Calculated properties

formula & space group & functional & heat capacity C$_v$ at 50 K [J/(mol K)] & heat capacity C$_v$ at 100 K [J/(mol K)] & heat capacity C$_v$ at 200 K [J/(mol K)] & heat capacity C$_v$ at 298 K [J/(mol K)] & heat capacity C$_v$ at 600 K [J/(mol K)] & heat capacity C$_v$ at 1000 K [J/(mol K)] \\
\hline
Cu$_2$ZnSnSe$_2$S$_2$ & Fmm2 & DFT-r2SCAN & 65.6 & 125.6 & 172.8 & 186.4 & 196.0 & 198.4 \\